DFT results

Calculations on HfMnIr2 [Fm-3m] with PBEsol yield a conventional cell volume (16 atoms) of 247.4 Å³.
With r²SCAN, we obtain for FrCuF3 [C2/c] a conventional cell volume of 1076 Å³ and a number of formula units Z of 12.
Calculations on galena (lead sulphide) [Fm-3m] with r2SCAN+rVV10 yield a conventional cell volume (8 atoms) of 209.8 Å³.
Calculations on Au5Sn [R32] with HSE06 yield a conventional cell volume (hexagonal axes, Z = 3) of 331.3 Å³.
With HSE06, we obtain for Ti2V4O9 [P-3c1] a conventional cell volume of 306.0 Å³ and a number of atoms in the cell of 30.
With r2SCAN+rVV10, we obtain for 2H-WTe2 [P63/mmc] a conventional cell volume of 154.2 Å³ and a number of formula units Z of 2.
With PBE, we obtain for ordered Ge0.5Si0.5O2 [Cmmm] a conventional cell volume of 106.4 Å³ and a number of atoms in the cell of 12.
With r2SCANh, we obtain for RhGa15Ge4Sb8Te4 [Cm] a conventional cell volume (64 atoms) of 1741 Å³ and a volume per atom of 27.21 Å³.